Simulation summary

Crystal, Symmetry, Theory, r2SCAN resistivity of a square wire of width 8 nm at 300 K [μΩ cm]
AuCu3-type YPt3, -, r2SCAN meta-GGA, 25.9
TlRhTe2, P-3m1, r2SCAN meta-GGA, 97.5
Zr2PdSb3, P-4m2, r2SCAN meta-GGA, 48.7
LaCu3Ga2, Cmmm, r2SCAN meta-GGA, 21.6
Nb3Os, Fm-3m, r2SCAN meta-GGA, 21.3
LiIrPtAl, F-43m, r2SCAN meta-GGA, 11.8
ThTiGe3, P63/mmc, r2SCAN meta-GGA, 48.7
BaTl2, P63/mmc, r2SCAN meta-GGA, 130.0